Computed values

r²SCAN predicts that tetragonal ordered Ga<sub>0.75</sub>Al<sub>0.25</sub>N (space group I-42m) ((001) plane strained biaxially by -1.2%) has a calculated bandgap energy of 2.82 eV. Experimentally, Ga0.75Al0.25N (alloy, amorphous) has an optical gap of 4.1 eV (film, from transmission cutoff near 300 nm, UV-visible transmission).
r²SCAN gives orthorhombic Cu<sub>2</sub>WO<sub>6</sub> (space group Fddd) a calculated bandgap energy of 0.28 eV.